- Y2CdS4 thiospinel: PET-OMAD-S (machine-learned potential) unit cell volume (56 atoms) 1380 Å³
- NbNiGe [P4/nmm]: GGA-PBEsol unit cell volume (Z = 2) 84.20 Å³, volume per atom 14.03 Å³
- Ba2SrCaTe4 [#10]: r²SCAN unit cell volume 315.3 Å³, number of formula units Z 1
- A15 Mo3Si: HSE unit cell volume (Z = 2) 114.9 Å³
- SrCaAg2AsP [#164]: r²SCAN unit cell volume (12 atoms) 274.2 Å³
- Tl3Ga5C6 [#6]: PET-MAD-S 1.6 (machine-learned potential) unit cell volume (Z = 1) 216.8 Å³
- AuSn2 [#166]: LDA unit cell volume (hexagonal axes) 218.2 Å³, number of atoms in the cell 9
- MgSc5Cu3Ni3 [Imm2]: GGA-PBEsol unit cell volume 375.8 Å³, number of formula units Z 2
- SiO2 [#122]: r²SCAN unit cell volume (Z = 4) 178.9 Å³
- HfSnMgN [#63]: rVV10 unit cell volume 343.2 Å³, number of formula units Z 4, volume per atom 21.45 Å³
- antifluorite Mg2Ge [#225]: LDA unit cell volume (Z = 4) 248.2 Å³
- GaAl2P3 [#8]: PET-OMat-S+D3(BJ) (machine-learned potential) unit cell volume (24 atoms) 485.5 Å³
- PdPtSi [#129]: GGA-PBEsol unit cell volume (Z = 2) 88.63 Å³
- Ba5Co4MnO14 [#4]: r2SCAN+U unit cell volume (48 atoms) 664.3 Å³, volume per atom 13.84 Å³
- TiMnAu4 [C2/m]: r²SCAN unit cell volume (12 atoms) 202.6 Å³
- Li3ScS3 [#186]: r²SCAN unit cell volume (Z = 2) 230.3 Å³, volume per atom 16.45 Å³
- Chevrel-phase MgMo3Se4 [#2]: r²SCAN unit cell volume 334.4 Å³, number of formula units Z 2
- CuSeO4 [#62]: r2SCAN+U+rVV10 unit cell volume (Z = 4) 290.2 Å³
- Mg3Cu2ZnO6 [#6]: r2SCAN+rVV10 unit cell volume (12 atoms) 139.2 Å³
- BaSrSnS4 [Ama2]: r2SCAN+rVV10 unit cell volume 806.1 Å³, number of atoms in the cell 28
- Ti2Ag5C [#164]: r²SCAN unit cell volume 127.0 Å³, number of formula units Z 1, volume per atom 15.88 Å³
- Au3GeS4 [#121]: GGA-PBEsol unit cell volume (16 atoms) 341.4 Å³
- Zn7S3Se4 [#44]: GGA-PBEsol unit cell volume 588.2 Å³, number of atoms in the cell 28, volume per atom 21.01 Å³
- MgPb3S3Se [#8]: HSE unit cell volume (Z = 2) 403.2 Å³, volume per atom 25.20 Å³